Ti5VIr6 (Immm), 193Ir Mössbauer spectrum
functional: r²SCAN
average isomer shift relative to Ir metal: 1.23 mm/s